formula; symmetry; case; functional; λ; mean free path le of conduction electrons at 300 K [nm]
Ti6ZnSn; Pm-3, no. 200; on the lattice of Ti6ZnGa; r2SCAN; 0.567; 2.243
Pt2PdSn; Pmmm, no. 47; on the lattice of Pt2PdAl; PBEsol; 0.119; 16.66
TiMo3; Fm-3m, no. 225; -; r2SCAN; 0.444; 8.433